Computed values

Q: What does a learned potential, harmonic, on a structure that the potential relaxed and DFT didn't give for Ho2MgGeO6 in P21/c, monoclinic?
A: The ratio of the lowest phonon gap's upper edge to its lower (1 if there is no gap) by a learned potential is 1.05, the zero-point energy by a learned potential is 68.5 meV per atom and the vibrational entropy at 298 K by a learned potential is 183 J/(mol K).

Task: estimate the PBEsol+DMFT result for Pd3Sn in Fm-3m, cubic.
Answer: electronic heat capacity coefficient γ 3.400 mJ/(mol K²)

Q: What does r²SCAN+rVV10 give for Pb2PdCl6 in P21/c?
A: The isochoric heat capacity (50 K) is 97.2 J/(mol K), the isochoric heat capacity (100 K) is 159.3 J/(mol K), the isochoric heat capacity (200 K) is 201.6 J/(mol K), the isochoric heat capacity (298 K) is 213.3 J/(mol K), the isochoric heat capacity (600 K) is 221.4 J/(mol K) and the isochoric heat capacity (1000 K) is 223.2 J/(mol K).

Task: estimate the r2SCAN result for Y3TiGa12 in P4/mmm, tetragonal.
Answer: energy above hull 62 meV/atom, cohesive energy 3.67 eV/atom, states at Fermi level 0.40 per eV per atom, unenhanced Sommerfeld coefficient 15.0 mJ/(mol K²) and density 6.57 g/cm³

Q: What does r2SCAN give for Ta4MoAs4 in I4/m, tetragonal?
A: The energy above hull is 0.0 meV/atom, the cohesive energy is 6.01 eV/atom, the states at Fermi level is 0.30 per eV per atom, the unenhanced Sommerfeld coefficient is 6.39 mJ/(mol K²), the density is 11.32 g/cm³ and the formation energy with spin-orbit coupling is -0.581 eV/atom.

Q: What does r2SCAN give for CaNiGe2 in Cmcm?
A: The energy above hull is 0.0 meV/atom, the cohesive energy is 4.19 eV/atom, the states at Fermi level is 0.42 per eV per atom, the unenhanced Sommerfeld coefficient is 3.96 mJ/(mol K²) and the density is 5.56 g/cm³.

Task: estimate the r²SCAN+rVV10 result for amorphous In66Sn23Zr11 oxide (remark: a learned potential made the glass).
Answer: vibrational entropy at 300 K 2.59 k_B per atom and zero-point energy 62.9 meV/atom

Task: estimate the r2SCAN result for Y2Rh3Si in R-3m.
Answer: energy above hull 23 meV/atom, cohesive energy 5.87 eV/atom, states at Fermi level 0.49 per eV per atom, unenhanced Sommerfeld coefficient 6.96 mJ/(mol K²) and density 8.28 g/cm³

Q: What does r2SCAN give for ordered Ba0.5Sr0.5GaGe in P63/mmc, hexagonal?
A: The energy above hull is 1 meV/atom, the cohesive energy is 3.52 eV/atom, the states at Fermi level is 0.39 per eV per atom, the unenhanced Sommerfeld coefficient is 2.73 mJ/(mol K²) and the density is 5.35 g/cm³.

Task: estimate the PBEsol+DMFT result for V2CS2 in P-3m1.
Answer: electronic heat capacity coefficient γ 4.375 mJ/(mol K²)

Q: What does r2SCAN give for Mg3Pt2Sn in Pmc21, orthorhombic?
A: The energy above hull is 78 meV/atom, the cohesive energy is 3.95 eV/atom, the states at Fermi level is 0.36 per eV per atom, the unenhanced Sommerfeld coefficient is 5.16 mJ/(mol K²), the density is 8.75 g/cm³ and the formation energy with spin-orbit coupling is -0.630 eV/atom.

Task: estimate the r2SCAN result for Ca4AuSn8 in Pmm2, orthorhombic.
Answer: energy above hull 117 meV/atom, cohesive energy 3.36 eV/atom, states at Fermi level 0.45 per eV per atom, unenhanced Sommerfeld coefficient 13.8 mJ/(mol K²), density 6.04 g/cm³ and formation energy with spin-orbit coupling -0.451 eV/atom

Q: What does r2SCAN give for NbNi12Ge3 in P4/mmm, tetragonal?
A: The energy above hull is 5 meV/atom, the cohesive energy is 4.87 eV/atom, the states at Fermi level is 0.22 per eV per atom, the unenhanced Sommerfeld coefficient is 8.5 mJ/(mol K²) and the density is 9.33 g/cm³.

Q: What does r2SCAN give for LiYGa4 in P-6m2, hexagonal?
A: The energy above hull is 0.0 meV/atom, the cohesive energy is 3.41 eV/atom, the states at Fermi level is 0.07 per eV per atom, the unenhanced Sommerfeld coefficient is 0.96 mJ/(mol K²) and the density is 5.63 g/cm³.

Q: What does r2SCAN give for CaAg2Ge in P4/nmm?
A: The energy above hull is 67 meV/atom, the cohesive energy is 3.26 eV/atom, the states at Fermi level is 0.06 per eV per atom, the unenhanced Sommerfeld coefficient is 0.60 mJ/(mol K²) and the density is 6.03 g/cm³.

Q: What does PBEsol+DMFT give for NiSbAs in P21/c, monoclinic (on the lattice of IrSbAs)?
A: The electronic heat capacity coefficient γ is 4.194 mJ/(mol K²).

Task: estimate the r2SCAN result for Y5IrSe4 in I4/mmm, tetragonal.
Answer: energy above hull 67 meV/atom, cohesive energy 5.57 eV/atom, states at Fermi level 0.45 per eV per atom, unenhanced Sommerfeld coefficient 10.5 mJ/(mol K²), density 6.58 g/cm³ and formation energy with spin-orbit coupling -1.775 eV/atom

Task: estimate the r²SCAN, harmonic result for TaCu3 in P4/nmm.
Answer: ratio of the lowest phonon gap's upper edge to its lower (1 if there is no gap) by r2SCAN 1, zero-point energy by r2SCAN 29.0 meV per atom and vibrational entropy at 298 K by r2SCAN 139.2 J/(mol K)

Q: What does r2SCAN give for Y6MgS8 in Fm-3m?
A: The energy above hull is 0.0 meV/atom, the cohesive energy is 5.60 eV/atom, the states at Fermi level is 0.27 per eV per atom, the unenhanced Sommerfeld coefficient is 9.4 mJ/(mol K²) and the density is 4.07 g/cm³.

Task: estimate the r2SCAN result for PtAgZn2 in Fm-3m, cubic.
Answer: energy above hull 38 meV/atom, cohesive energy 3.22 eV/atom, states at Fermi level 0.28 per eV per atom, unenhanced Sommerfeld coefficient 2.68 mJ/(mol K²), density 12.21 g/cm³ and formation energy with spin-orbit coupling -0.327 eV/atom

Q: What does r2SCAN give for Y3HfZn4 in P4/mmm, tetragonal?
A: The energy above hull is 42 meV/atom, the cohesive energy is 3.40 eV/atom, the states at Fermi level is 0.82 per eV per atom, the unenhanced Sommerfeld coefficient is 15.44 mJ/(mol K²), the density is 6.90 g/cm³ and the formation energy with spin-orbit coupling is -0.322 eV/atom.

Q: What does r2SCAN give for LaZn2Al3 in C2/m, monoclinic?
A: The energy above hull is 81 meV/atom, the cohesive energy is 3.28 eV/atom, the states at Fermi level is 0.30 per eV per atom, the unenhanced Sommerfeld coefficient is 4.32 mJ/(mol K²) and the density is 4.99 g/cm³.

Q: What does r2SCAN give for La3GaO6 in Cmc21, orthorhombic?
A: The isochoric heat capacity (50 K) is 40 J/(mol K), the isochoric heat capacity (100 K) is 100 J/(mol K), the isochoric heat capacity (200 K) is 174 J/(mol K), the isochoric heat capacity (298 K) is 207 J/(mol K), the isochoric heat capacity (600 K) is 237 J/(mol K) and the isochoric heat capacity (1000 K) is 245 J/(mol K).

Q: What does r²SCAN, harmonic, at constant volume give for SrMg2Bi2 in P-3m1?
A: The harmonic heat capacity at 298 K by r2SCAN is 120.0 J/(mol K).

Task: estimate the PBEsol+DMFT result for the (110) facet of WCr3 in Fm-3m, cubic (8.2 Å film).
Answer: electronic heat capacity coefficient γ 11.024 mJ/(mol K²)

Q: What does r2SCAN give for CrPdPt4 in Pmmm, orthorhombic?
A: The energy above hull is 46 meV/atom, the cohesive energy is 5.25 eV/atom, the states at Fermi level is 1.28 per eV per atom, the unenhanced Sommerfeld coefficient is 18.18 mJ/(mol K²), the density is 17.43 g/cm³ and the formation energy with spin-orbit coupling is -0.192 eV/atom.

Q: What does PBEsol, harmonic, at constant volume give for Mn2Fe3Al4 in P-3m1, trigonal (remark: relaxed again to a volume 9% smaller than its try's)?
A: The harmonic heat capacity at 298 K by PBEsol is 196.2 J/(mol K).

Task: estimate the r2SCAN result for Cs5Au3H in I4/mcm, tetragonal.
Answer: energy above hull 28 meV/atom, cohesive energy 2.06 eV/atom, states at Fermi level 0.43 per eV per atom, unenhanced Sommerfeld coefficient 9.09 mJ/(mol K²), density 5.56 g/cm³ and formation energy with spin-orbit coupling -0.253 eV/atom

In the lab, ThC (Fm-3m) shows a heat capacity of 44 J/(mol K) (rock-salt, 298 K).
Task: estimate the r²SCAN, harmonic, at constant volume result for B1 ThC.
Answer: harmonic heat capacity at 298 K by r2SCAN 45.2 J/(mol K)

Q: What does r2SCAN give for ScZn2 in P63/mmc, hexagonal?
A: The vibrational entropy (50 K) is 8.4 J/(mol K), the vibrational entropy (100 K) is 33.6 J/(mol K), the vibrational entropy (200 K) is 75.6 J/(mol K), the vibrational entropy (298 K) is 103.5 J/(mol K), the vibrational entropy (600 K) is 154.5 J/(mol K) and the vibrational entropy (1000 K) is 192.3 J/(mol K).

Q: What does r²SCAN+rVV10 give for EuAcCl4 in C2/c?
A: The energy above hull is 112 meV/atom, the cohesive energy is 4.54 eV/atom, the states at Fermi level is 0.14 per eV per atom, the unenhanced Sommerfeld coefficient is 1.92 mJ/(mol K²), the density is 5.08 g/cm³ and the formation energy with spin-orbit coupling is -2.615 eV/atom.

Task: estimate the r²SCAN, harmonic, at constant volume result for stannite CuZn2InS4 in I-42m.
Answer: harmonic heat capacity at 298 K by r2SCAN 181.6 J/(mol K)